1. Fr2K3H5 (francium potassium hydride) (C2/m): r2SCAN+rVV10 energy separation between the two highest valence bands 0.21 eV
2. Li2Y2US6 (lithium yttrium uranium sulfide) (C2/m): r²SCAN conduction-band density-of-states effective mass 10 m_0, effective density of states in the conduction band at room temperature 8.1e+20 per cm³, energy of the next same-spin conduction band above the lowest conduction band 0.18 eV, hole effective mass 42 m_0, mh* (DOS) 17 m_0, effective density of states at the valence band edge at room temperature 1.7e+21 per cm³
3. Cd5V3O(PO4)6 (C2/c): r2SCAN+U number of 2p electrons per oxygen atom in filled states 5.1, VBM-referenced center of mass of the occupied O 2p partial DOS -4.56 eV
4. TlAg2SbCl6 (R-3): r2SCAN+rVV10 formation energy per atom -0.90 eV/atom
5. Ca3W2N6 (calcium tungsten nitride) (I4/mmm): HSE06 + SOC Seebeck coefficient S of the undoped material at room temperature -2 μV/K, Seebeck coefficient S of the undoped material at 600 K -2 μV/K, Seebeck coefficient S of the undoped material at 900 K -3 μV/K
6. AlB2-type YSi2(10-10)/In2O3(110) interface: r2SCAN+rVV10 with HSE06 band edges (remark: this method failed a lab check: a barrier's change between two metals on one substrate) n-type barrier height -0.44 eV, p-type barrier height 3.04 eV
7. Sn5Te7 (tin telluride) (P-3m1): r2SCAN+rVV10 resistivity × MFP, worst axis 47.4 ×10⁻¹⁶ Ω m²
8. Ca3Ti3Cu4 intermetallic (P6_3/m): r²SCAN (remark: the magnetic order is undecided) total magnetic moment per atom 0.00 μ_B/atom
9. Sb (Cmce): r2SCAN+rVV10 Drude plasma frequency 1.70 eV, √⟨v_F²⟩ 6.52 ×10⁵ m/s, bulk resistivity × electron mean free path 117 ×10⁻¹⁶ Ω m², lowest Drude plasma frequency 1.59 eV, largest principal value of ωp 1.84 eV, resistivity × MFP along the best axis 98.7 ×10⁻¹⁶ Ω m²
10. GdAl22O34 (gadolinium aluminum oxide) (P-1): r²SCAN conduction-band density-of-states effective mass 19 m_0, effective density of states in the conduction band at room temperature 2e+21 per cm³, energy of the next same-spin conduction band above the lowest conduction band 0.05 eV, hole effective mass 42 m_0, mh* (DOS) 11 m_0, effective density of states at the valence band edge at room temperature 9e+20 per cm³
11. Tb3GaO6 (Cmc21): HSE (remark: 4f levels left out) calculated direct band gap 5.47 eV
12. Mn3Be2Si4 (manganese beryllium silicide) (C2/c): r²SCAN resistivity × MFP, worst axis 172 ×10⁻¹⁶ Ω m², charge-current spin polarization Pj -100 %
13. Ba2SrAl2As4 (C2/m): r2SCAN+rVV10 shifted to the HSE06 gap RI at 589 nm (along b) 3.34, refractive index at 589 nm in a direction 22° from the a axis 3.54, refractive index (589 nm, 42° from c) 4.08
14. CdScPdNi intermetallic (P4_2/mmc): PET-OMat-S (machine-learned potential) mean atomic volume 16.6 A^3/atom
15. ordered CdSe0.2S0.8 (R3m): r2SCAN+rVV10 and r2SCAN αe 0.486, binding energy of the electron polaron 17 meV, e⁻ polaron eff. mass 0.15 m_0, Frohlich coupling strength for holes 1.39, hole-polaron binding energy Eb 49 meV
16. RbCuPaSe3 (Cmcm): r2SCAN+rVV10 shifted to the HSE06 gap calculated absorption edge offset above Eg 0.10 eV, photon energy hν at the 10 per micron onset of direct absorption 3.74 eV, absorption coefficient at 589 nm from direct transitions 0.00 per μm, ideal solar cell efficiency η (thickness L = 0.5 μm, direct absorption) 15.6 %
17. TaV2Au2 intermetallic (I4/mmm): r²SCAN (remark: The state that began with all its spins parallel has lost its moments, and lies 131 meV per spin above this order in r2SCAN, which is far less than parallel spins do in the model. So its spins don't follow the model, and none of these values can be relied on) antiferromagnetic ordering temperature 816 K, magnetic ordering temperature in the mean-field approximation 1570 K, θCW -1590 K, energy width of the spin-wave spectrum 531 meV, maximum magnon velocity 140 km s⁻¹
18. Zr2AlGe3 (zirconium aluminum germanide) (Amm2): r²SCAN principal component of the electric field gradient at the aluminum site -1.99 ×10²¹ V/m², asymmetry parameter of the electric field gradient at Al 0.01, absolute value of eQV_zz/h at the aluminum nucleus 7.06 MHz, highest-frequency Al NQR line 2.12 MHz
19. ThAu2In intermetallic (Fm-3m), (110) slab, ThAu2In-terminated, with ThAu2In beneath: r²SCAN out-of-plane displacement of outer thorium atoms (positive away from the slab centre) -0.28 Å, out-of-plane displacement of outer gold atoms (positive away from the slab centre) 0.20 Å, out-of-plane displacement of outer indium atoms (positive away from the slab centre) 0.09 Å
20. HfTiMo2O10 (hafnium titanium molybdenum oxide) (P-1): RS-DDH calculated minimum direct energy gap 4.516 eV
21. CuCd2AlS4 (copper cadmium aluminum sulfide) (I-4): GGA-PBEsol (remark: doubtful: two programs disagree under PBEsol) mean atomic volume 21.2 A^3/atom
22. Rb2NpTa3O12 (rubidium neptunium tantalum oxide) (R-3m): r2SCAN shifted to the HSE06 gap RI (long-wavelength limit) 2.04, electronic part of the relative permittivity (εel) 4.16, n at 589 nm 2.12, long-wavelength refractive-index anisotropy 0.002, double refraction for 589 nm light 0.009, photon energy hν at the 1 per micron onset of direct absorption 3.37 eV
23. InTiF5 (indium titanium fluoride) (Imm2), (010) slab, t_film = 13.4 Å: HSE calculated bandgap 1.91 eV
24. hexagonal K2MnF6(10-10) slab, terminated by half a plane of K, with F beneath, from the bulk band edges: HSE surface electron affinity 3.29 eV
25. MgHg2CdSe4 (I-42m): r2SCAN+rVV10 dNN(Mg–Se) 2.56 Å, dNN(Cd–Se) 2.64 Å, dNN(Hg–Se) 2.66 Å
26. Cs2PtO2 (cesium platinum oxide) (I4/mmm): r2SCAN+rVV10 per-axis rms displacement of Cs atoms from equilibrium at 298 K 0.145 Å, per-axis rms displacement of Pt atoms from equilibrium at 298 K 0.130 Å, per-axis rms displacement of O atoms from equilibrium at 298 K 0.164 Å
27. fluorite-type CaF2, O interstitial migration, q = -2: r²SCAN (remark: In r2SCAN a form with the displaced host atom further from the guest, or the host further rearranged, lies up to 0.1 eV below the lowest compact form; this method missed its lab check) migration barrier in all three dimensions 1.50 eV
28. Sm4Co3Ga16 intermetallic (P4/mmm): r²SCAN electronic density of states at the Fermi level N(EF) 0.17 per eV per atom
29. C11H14BCoF4 (Cc): r2SCAN+rVV10 average electron effective mass 1.70 m_0
30. CdBeGe2N4 (I-4): r²SCAN mass density 6.03 g cm⁻³, decomposition energy (negative if stable) 133 meV per atom, atomization energy per atom 4.27 eV/atom
31. Ag2CuPdCl6 (silver copper palladium chloride) (P1): r2SCAN+rVV10 shifted to the HSE06 gap calculated absorption edge offset above Eg 0.01 eV, photon energy hν at the 10 per micron onset of direct absorption 1.89 eV, absorption coefficient at 589 nm from direct transitions 6.9 per μm, ideal solar cell efficiency η (thickness L = 0.5 μm, direct absorption) 26.4 %
32. Tl3In3GeBr8 (R-3m): r2SCAN+rVV10 energy above the convex hull 139 meV per atom, atomization energy per atom 2.79 eV/atom, mass density 4.98 g cm⁻³, ΔEf with SOC -0.686 eV/atom